NaBaPdH3 (P63/mmc) by DFT (r2SCAN) → formation enthalpy -0.51 eV per atom
Ac2PuO6 (Pnnm) by hybrid DFT (HSE06) → theoretical lowest direct bandgap 2.79 eV
ordered Mg0.5Zn0.5S (Cm) by DFT (r2SCAN) (remark: signs depend on the cell's orientation) → piezoelectric modulus d11 -1.5 pC/N, piezoelectric modulus d12 2.1 pC/N, piezoelectric modulus d13 -0.4 pC/N, piezoelectric modulus d15 -9.6 pC/N, piezoelectric modulus d24 4.2 pC/N, piezoelectric modulus d26 6.4 pC/N
RhCo7 (P-6m2), -1.2% biaxial strain in the (11-20) plane by PET-OMat-S (machine-learned potential) → total energy per atom referenced to zero strain 3.170 meV/atom, mean in-plane stress (negative in compression) -3.660 GPa
TiAs2S6 (R3), -1.5% biaxial strain in the (0001) plane by r²SCAN+D3(BJ) → lowest optical-branch frequency at the BZ center (negative for an imaginary mode) 100.2 cm⁻¹
RbPTeSe3 (C2/m) by r²SCAN+rVV10 → ρ × λ (worst axis) 326 ×10⁻¹⁶ Ω m²
ordered Ba2Al0.5In0.5SnAs (Pm) by DFT (r2SCAN) (remark: doubtful: it includes the strain energy of another functional's geometry) → formation enthalpy -0.89 eV per atom
CaYO(BO3) (Pnma), O(1s) photoemission peak, reference: IrO2, in space group 136 by DFT (r2SCAN) → core-level binding energy referenced to the VBM 528.52 eV, core-level shift -1.48 eV, initial-state BE shift -3.84 eV, screening contribution to the core-level shift 2.36 eV
LiTl2TiCl6(10-10) surface (R-3), d_slab = 8.0 Å by DFT (r2SCAN) → magnetic moment per atom 0.10 μB per atom
Ni5PdZn6 (Cmmm) by DFT (r2SCAN) → nearest-neighbour Ni–Zn distance 2.47 Å, nearest-neighbour Pd–Zn distance 2.55 Å
Ba3Lu2O7 (I4/mmm) by r²SCAN+SOC → N(E) within ~0.4 eV of E_F 0.851 states/eV per atom
FeCoP (P4/nmm) by DFT (r2SCAN) → electronic DOS at the Fermi energy 0.37 per eV per atom